With DFT-PBEsol, we obtain for Mn₃IrRhSe₈ (space group No. 8) (remark: not the ground state) a net magnetic moment of 10.94 μB/formula unit. Calculations on LiTi₂Ta₆Nb₁₀C₁₅S₆ (space group No. 12) with DFT (r2SCAN) yield a net magnetic moment of 0.00 μB/formula unit.